DFT results

At the DFT (r2SCAN) level, tantalum(V) oxide (#59) shows a C11 of 374 GPa, a C12 of 197 GPa, a C13 of 93.6 GPa, a C22 of 371 GPa, a C23 of 122 GPa and a C33 of 371 GPa.
At the DFT (r2SCAN) level, SbO5S (#2) shows a C44 of 41.7 GPa, a C55 of 47.6 GPa, a C66 of 38.1 GPa, a C14 of -7.2 GPa, a C15 of -1.5 GPa and a C16 of 27.1 GPa.
According to DFT (r2SCAN), Hf2ON2 (P1) has a C24 of -0.6 GPa, a C25 of 1.0 GPa, a C26 of -7.3 GPa, a C34 of 0.9 GPa, a C35 of -0.6 GPa and a C36 of 7.4 GPa.
According to DFT (r2SCAN), AgNbSe2 (P63/mmc) has a C11 of 126 GPa, a C12 of 30.3 GPa, a C13 of 49.4 GPa, a C33 of 255 GPa and a C44 of 7.1 GPa.
At the DFT (r2SCAN) level, CuIr4La2Sb3 (#115) shows a C11 of 214 GPa, a C12 of 94.2 GPa, a C13 of 127 GPa, a C33 of 219 GPa, a C44 of 52.8 GPa and a C66 of 46.2 GPa.
According to DFT (r2SCAN), CuCaO2 (#65) has a C11 of 355 GPa, a C12 of 87.8 GPa, a C13 of 34.8 GPa, a C22 of 373 GPa, a C23 of 23.0 GPa and a C33 of 199 GPa.
According to r²SCAN+rVV10, C14H10BrNO2 (Cc) has a C46 of 3.2 GPa.
At the r²SCAN+U level, titanium(IV) sulfite (#14) shows a C44 of 62.5 GPa, a C55 of 36.9 GPa, a C66 of 41.8 GPa, a C15 of 38.0 GPa, a C25 of 43.4 GPa and a C35 of 27.7 GPa.
According to r²SCAN+U, Bi2MnSnO6 (R3) has a C15 of 9.2 GPa.
At the DFT (r2SCAN) level, CaSi2B2O8 (#2) shows a C11 of 351 GPa, a C12 of 141 GPa, a C13 of 56.9 GPa, a C22 of 344 GPa, a C23 of 84.6 GPa and a C33 of 314 GPa.
According to r²SCAN+rVV10, ditin trisulfide (#11) has a C11 of 27.4 GPa, a C12 of 29.2 GPa, a C13 of 29.0 GPa, a C22 of 122 GPa, a C23 of 32.5 GPa and a C33 of 52.7 GPa.
At the DFT (r2SCAN) level, PdAg2F5 (#15) shows a C11 of 72.5 GPa, a C12 of 36.6 GPa, a C13 of 53.0 GPa, a C22 of 91.6 GPa, a C23 of 63.8 GPa and a C33 of 116 GPa.
At the DFT (r2SCAN) level, TlTiO(PO4) (Pna21) shows a C44 of 54.1 GPa, a C55 of 52.4 GPa and a C66 of 44.5 GPa.
According to DFT (r2SCAN), half-Heusler MgNiBi (F-43m) has a C11 of 133 GPa, a C12 of 50.4 GPa and a C44 of 38.0 GPa.
At the DFT (r2SCAN) level, GaScY2N (#123) shows a C11 of 213 GPa, a C12 of 33.2 GPa, a C13 of 52.0 GPa, a C33 of 207 GPa, a C44 of 76.8 GPa and a C66 of 60.3 GPa.
According to r²SCAN+rVV10, SnIn2Se5 (#1) has a C11 of 53.5 GPa, a C12 of 9.5 GPa, a C13 of 17.1 GPa, a C22 of 20.1 GPa, a C23 of 12.7 GPa and a C33 of 43.5 GPa.
At the DFT (r2SCAN) level, Sc4Ni2PdZn (R-3m) shows a C11 of 160 GPa, a C12 of 85.5 GPa, a C13 of 78.9 GPa, a C33 of 168 GPa, a C44 of 30.4 GPa and a C14 of -8.3 GPa.
At the r²SCAN+U level, potassium trifluorochromate(II) (#123) shows a C11 of 147 GPa, a C12 of 63.4 GPa, a C13 of 39.2 GPa, a C33 of 85.3 GPa, a C44 of 18.3 GPa and a C66 of 30.3 GPa.
At the r²SCAN+rVV10 level, TiBiS3 (#62) shows a C11 of 60.8 GPa, a C12 of 26.3 GPa, a C13 of 31.5 GPa, a C22 of 113 GPa, a C23 of 20.8 GPa and a C33 of 82.0 GPa.
At the DFT (r2SCAN) level, α-aluminium hydride shows a C11 of 89.2 GPa, a C12 of -13.3 GPa, a C13 of 21.7 GPa, a C33 of 128 GPa, a C44 of 59.6 GPa and a C14 of -18.7 GPa.
According to DFT (r2SCAN), Fr3PdH5 (P4/mbm) has a C11 of 19.7 GPa, a C12 of 9.3 GPa, a C13 of 8.7 GPa, a C33 of 27.4 GPa, a C44 of 2.0 GPa and a C66 of 10.3 GPa.
According to DFT (r2SCAN), niobium monoarsenide (#194) has a C11 of 202 GPa, a C12 of 121 GPa, a C13 of 142 GPa, a C33 of 335 GPa and a C44 of 188 GPa.
According to DFT (r2SCAN), Ta4AlB10 (P6/mmm) has a C11 of 616 GPa, a C12 of 89.6 GPa, a C13 of 164 GPa, a C33 of 420 GPa and a C44 of 124 GPa.
According to DFT (r2SCAN), Fe2As3S (#6) has a C11 of 288 GPa, a C12 of 107 GPa, a C13 of 58.7 GPa, a C22 of 142 GPa, a C23 of 29.9 GPa and a C33 of 344 GPa.
At the r²SCAN+U level, NiZnP2O7 (#2) shows a C11 of 245 GPa, a C12 of 84.1 GPa, a C13 of 33.7 GPa, a C22 of 229 GPa, a C23 of 45.5 GPa and a C33 of 109 GPa.
At the DFT (r2SCAN) level, WMg3N4 (#31) shows a C11 of 229 GPa, a C12 of 102 GPa, a C13 of 92.0 GPa, a C22 of 227 GPa, a C23 of 90.9 GPa and a C33 of 162 GPa.
According to DFT (r2SCAN), GaIrNiZr (#119) has a C11 of 202 GPa, a C12 of 188 GPa, a C13 of 174 GPa, a C33 of 259 GPa, a C44 of 73.1 GPa and a C66 of 118 GPa.
At the r²SCAN+U and PBEsol+U level, CrBeCe3S7 (#173) shows a C11 of 104 GPa, a C12 of 30.8 GPa, a C13 of 39.4 GPa, a C33 of 83.8 GPa and a C44 of 36.7 GPa.
At the DFT (r2SCAN) level, BaPtB2O6 (#148) shows a C11 of 221 GPa, a C12 of 89.5 GPa, a C13 of 90.6 GPa, a C33 of 131 GPa, a C44 of 34.7 GPa and a C14 of 19.7 GPa.
At the DFT (r2SCAN) level, Tb3O8Se2Cl (#62) shows a C11 of 134 GPa, a C12 of 69.3 GPa, a C13 of 34.5 GPa, a C22 of 136 GPa, a C23 of 76.7 GPa and a C33 of 101 GPa.
At the r²SCAN+rVV10 level, AgLa3SiTe7 (#173) shows a C11 of 79.3 GPa, a C12 of 27.7 GPa, a C13 of 31.0 GPa, a C33 of 81.3 GPa and a C44 of 23.2 GPa.
According to r²SCAN+rVV10, CaLa2Bi9 (P4/mmm) has a C11 of 66.4 GPa, a C12 of 53.1 GPa, a C13 of 50.5 GPa, a C33 of 64.6 GPa, a C44 of 20.0 GPa and a C66 of 25.1 GPa.